Calculated properties

* LaB3O6 (R3), temperature: 300: DFT (r2SCAN) lattice thermal conductivity in its best direction at 300 K by the Boltzmann equation in r2SCAN 16.88 W/(m K), mean lattice thermal conductivity with one isotope of each element at 300 K by the Boltzmann equation in r2SCAN 16.27 W/(m K), share of the heat-carrying phonons' scattering that is by four-phonon collisions at 300 K by the Boltzmann equation in r2SCAN 2.7 %, free path beyond which half of the heat is carried at 300 K by the Boltzmann equation in r2SCAN 117.4 nm, lattice thermal conductivity along a at 300 K by the Boltzmann equation in r2SCAN 15.76 W/(m K), lattice thermal conductivity along b at 300 K by the Boltzmann equation in r2SCAN 15.76 W/(m K)
* Sn3Te2Se (Cm): r2SCAN+rVV10 lattice thermal conductivity in its best direction at 300 K by the Boltzmann equation in r2SCAN 1.39 W/(m K)
* LiAlSe2 (I-42d), temperature: 300: r2SCAN+rVV10 lattice thermal conductivity in its best direction at 300 K by the Boltzmann equation in r2SCAN 14.32 W/(m K), mean lattice thermal conductivity with one isotope of each element at 300 K by the Boltzmann equation in r2SCAN 12.56 W/(m K), share of the heat-carrying phonons' scattering that is by four-phonon collisions at 300 K by the Boltzmann equation in r2SCAN 12.0 %, free path beyond which half of the heat is carried at 300 K by the Boltzmann equation in r2SCAN 107.1 nm, lattice thermal conductivity along a at 300 K by the Boltzmann equation in r2SCAN 10.54 W/(m K), lattice thermal conductivity along b at 300 K by the Boltzmann equation in r2SCAN 10.54 W/(m K)
* Rb2SiAs2 (Ibam): DFT (r2SCAN) lattice thermal conductivity in its best direction at 300 K by the Boltzmann equation in r2SCAN 2.47 W/(m K), rise in the lattice thermal conductivity in r2SCAN at 300 K with one isotope of each element 0.8 %
* DySi3O (P21/m): r2SCAN+rVV10 lattice thermal conductivity in its best direction at 300 K by the Boltzmann equation in r2SCAN 18.92 W/(m K)
* Zn2MoO4(SO3) (P21), temperature: 300: DFT (r2SCAN) lattice thermal conductivity in its best direction at 300 K by the Boltzmann equation in r2SCAN 1.35 W/(m K), mean lattice thermal conductivity with one isotope of each element at 300 K by the Boltzmann equation in r2SCAN 1.22 W/(m K), share of the heat-carrying phonons' scattering that is by four-phonon collisions at 300 K by the Boltzmann equation in r2SCAN 18.5 %, free path beyond which half of the heat is carried at 300 K by the Boltzmann equation in r2SCAN 9.5 nm, lattice thermal conductivity along a at 300 K by the Boltzmann equation in r2SCAN 1.34 W/(m K), lattice thermal conductivity along b at 300 K by the Boltzmann equation in r2SCAN 1.14 W/(m K)
* CdSO4 (Cmcm): DFT (r2SCAN) lattice thermal conductivity in its best direction at 300 K by the Boltzmann equation in r2SCAN 2.73 W/(m K)
* Ag2ZnGeTe4 (Pc), temperature: 300: r2SCAN+rVV10 lattice thermal conductivity in its best direction at 300 K by the Boltzmann equation in r2SCAN 0.97 W/(m K), mean lattice thermal conductivity with one isotope of each element at 300 K by the Boltzmann equation in r2SCAN 0.91 W/(m K), share of the heat-carrying phonons' scattering that is by four-phonon collisions at 300 K by the Boltzmann equation in r2SCAN 24.5 %, free path beyond which half of the heat is carried at 300 K by the Boltzmann equation in r2SCAN 44.3 nm, lattice thermal conductivity along a at 300 K by the Boltzmann equation in r2SCAN 0.91 W/(m K), lattice thermal conductivity along b at 300 K by the Boltzmann equation in r2SCAN 0.85 W/(m K)
* AlSiP (R3m): DFT (r2SCAN) lattice thermal conductivity in its best direction at 300 K by the Boltzmann equation in r2SCAN 90.11 W/(m K)
* Ca3Al2N4 (C2/c): DFT (r2SCAN) lattice thermal conductivity in its best direction at 300 K by the Boltzmann equation in r2SCAN 6.64 W/(m K)
* Ga2SnTe (I-42d): DFT (r2SCAN) lattice thermal conductivity in its best direction at 300 K by the Boltzmann equation in r2SCAN 9.23 W/(m K)
* CsGaS2-mC16: DFT (r2SCAN) lattice thermal conductivity in its best direction at 300 K by the Boltzmann equation in r2SCAN 3.56 W/(m K)
* RbY(TeO3)2 (Pnma): DFT (r2SCAN) lattice thermal conductivity in its best direction at 300 K by the Boltzmann equation in r2SCAN 1.88 W/(m K)
* CdZn4O5 (Cmc21), temperature: 300: DFT (r2SCAN) lattice thermal conductivity in its best direction at 300 K by the Boltzmann equation in r2SCAN 14.20 W/(m K), mean lattice thermal conductivity with one isotope of each element at 300 K by the Boltzmann equation in r2SCAN 11.50 W/(m K), share of the heat-carrying phonons' scattering that is by four-phonon collisions at 300 K by the Boltzmann equation in r2SCAN 10.0 %, free path beyond which half of the heat is carried at 300 K by the Boltzmann equation in r2SCAN 50.8 nm, lattice thermal conductivity along a at 300 K by the Boltzmann equation in r2SCAN 8.60 W/(m K), lattice thermal conductivity along b at 300 K by the Boltzmann equation in r2SCAN 9.98 W/(m K)
* RhSiSe (Pbca): r2SCAN+rVV10 lattice thermal conductivity in its best direction at 300 K by the Boltzmann equation in r2SCAN 23.69 W/(m K)
* ZrMo2N4 (Cc), temperature: 300: DFT (r2SCAN) lattice thermal conductivity in its best direction at 300 K by the Boltzmann equation in r2SCAN 25.19 W/(m K), mean lattice thermal conductivity with one isotope of each element at 300 K by the Boltzmann equation in r2SCAN 22.87 W/(m K), share of the heat-carrying phonons' scattering that is by four-phonon collisions at 300 K by the Boltzmann equation in r2SCAN 3.6 %, free path beyond which half of the heat is carried at 300 K by the Boltzmann equation in r2SCAN 64.1 nm, lattice thermal conductivity along a at 300 K by the Boltzmann equation in r2SCAN 16.10 W/(m K), lattice thermal conductivity along b at 300 K by the Boltzmann equation in r2SCAN 20.35 W/(m K)
* ordered InAs0.5P0.5 (P3m1), temperature: 300: r2SCAN+rVV10 lattice thermal conductivity in its best direction at 300 K by the Boltzmann equation in r2SCAN 33.44 W/(m K), mean lattice thermal conductivity with one isotope of each element at 300 K by the Boltzmann equation in r2SCAN 33.50 W/(m K), share of the heat-carrying phonons' scattering that is by four-phonon collisions at 300 K by the Boltzmann equation in r2SCAN 32.0 %, free path beyond which half of the heat is carried at 300 K by the Boltzmann equation in r2SCAN 795.7 nm, lattice thermal conductivity along a at 300 K by the Boltzmann equation in r2SCAN 33.44 W/(m K), lattice thermal conductivity along b at 300 K by the Boltzmann equation in r2SCAN 33.44 W/(m K)
* BaTi2O5 (Pnma): DFT (r2SCAN) lattice thermal conductivity in its best direction at 300 K by the Boltzmann equation in r2SCAN 5.34 W/(m K)
* HgAl2GeSb4 (I-42m), temperature: 300: DFT (r2SCAN) lattice thermal conductivity in its best direction at 300 K by the Boltzmann equation in r2SCAN 5.07 W/(m K), mean lattice thermal conductivity with one isotope of each element at 300 K by the Boltzmann equation in r2SCAN 4.81 W/(m K), share of the heat-carrying phonons' scattering that is by four-phonon collisions at 300 K by the Boltzmann equation in r2SCAN 19.5 %, free path beyond which half of the heat is carried at 300 K by the Boltzmann equation in r2SCAN 123.8 nm, lattice thermal conductivity along a at 300 K by the Boltzmann equation in r2SCAN 5.07 W/(m K), lattice thermal conductivity along b at 300 K by the Boltzmann equation in r2SCAN 5.07 W/(m K)
* AgCuAl2Te2Se2 (C2): r2SCAN+rVV10 lattice thermal conductivity in its best direction at 300 K by the Boltzmann equation in r2SCAN 2.18 W/(m K)
* HfSe2 (P-3m1): r2SCAN+rVV10 lattice thermal conductivity in its best direction at 300 K by the Boltzmann equation in r2SCAN 11.35 W/(m K)
* pyrite-type MgTe2, temperature: 300: r2SCAN+rVV10 lattice thermal conductivity in its best direction at 300 K by the Boltzmann equation in r2SCAN 4.40 W/(m K), mean lattice thermal conductivity with one isotope of each element at 300 K by the Boltzmann equation in r2SCAN 4.90 W/(m K), share of the heat-carrying phonons' scattering that is by four-phonon collisions at 300 K by the Boltzmann equation in r2SCAN 21.4 %, free path beyond which half of the heat is carried at 300 K by the Boltzmann equation in r2SCAN 32.9 nm, lattice thermal conductivity along a at 300 K by the Boltzmann equation in r2SCAN 4.40 W/(m K), lattice thermal conductivity along b at 300 K by the Boltzmann equation in r2SCAN 4.40 W/(m K)
* pyrite-type CdSe2 (Pa-3), temperature: 300: r2SCAN+rVV10 lattice thermal conductivity in its best direction at 300 K by the Boltzmann equation in r2SCAN 1.70 W/(m K), mean lattice thermal conductivity with one isotope of each element at 300 K by the Boltzmann equation in r2SCAN 1.71 W/(m K), share of the heat-carrying phonons' scattering that is by four-phonon collisions at 300 K by the Boltzmann equation in r2SCAN 11.6 %, free path beyond which half of the heat is carried at 300 K by the Boltzmann equation in r2SCAN 25.1 nm, lattice thermal conductivity along a at 300 K by the Boltzmann equation in r2SCAN 1.70 W/(m K), lattice thermal conductivity along b at 300 K by the Boltzmann equation in r2SCAN 1.70 W/(m K)
* BiScS3 (Pnma), temperature: 300: r2SCAN+rVV10 lattice thermal conductivity in its best direction at 300 K by the Boltzmann equation in r2SCAN 5.57 W/(m K), mean lattice thermal conductivity with one isotope of each element at 300 K by the Boltzmann equation in r2SCAN 2.86 W/(m K), share of the heat-carrying phonons' scattering that is by four-phonon collisions at 300 K by the Boltzmann equation in r2SCAN 9.9 %, free path beyond which half of the heat is carried at 300 K by the Boltzmann equation in r2SCAN 19.7 nm, lattice thermal conductivity along a at 300 K by the Boltzmann equation in r2SCAN 1.67 W/(m K), lattice thermal conductivity along b at 300 K by the Boltzmann equation in r2SCAN 5.57 W/(m K)
* KNa3InGa3BiSb15 (Pm), temperature: 300: r2SCAN+rVV10 lattice thermal conductivity in its best direction at 300 K by the Boltzmann equation in r2SCAN 1.01 W/(m K), mean lattice thermal conductivity with one isotope of each element at 300 K by the Boltzmann equation in r2SCAN 0.53 W/(m K), share of the heat-carrying phonons' scattering that is by four-phonon collisions at 300 K by the Boltzmann equation in r2SCAN 22.6 %, free path beyond which half of the heat is carried at 300 K by the Boltzmann equation in r2SCAN 8.3 nm, lattice thermal conductivity along a at 300 K by the Boltzmann equation in r2SCAN 0.27 W/(m K), lattice thermal conductivity along b at 300 K by the Boltzmann equation in r2SCAN 1.01 W/(m K)
* CuCd2GaS4 (Cm): DFT (r2SCAN) lattice thermal conductivity in its best direction at 300 K by the Boltzmann equation in r2SCAN 3.05 W/(m K)
* GaAsO4 (Cmmm), temperature: 300: DFT (r2SCAN) lattice thermal conductivity in its best direction at 300 K by the Boltzmann equation in r2SCAN 41.34 W/(m K), mean lattice thermal conductivity with one isotope of each element at 300 K by the Boltzmann equation in r2SCAN 30.83 W/(m K), share of the heat-carrying phonons' scattering that is by four-phonon collisions at 300 K by the Boltzmann equation in r2SCAN 8.4 %, free path beyond which half of the heat is carried at 300 K by the Boltzmann equation in r2SCAN 49.2 nm, lattice thermal conductivity along a at 300 K by the Boltzmann equation in r2SCAN 13.54 W/(m K), lattice thermal conductivity along b at 300 K by the Boltzmann equation in r2SCAN 36.68 W/(m K)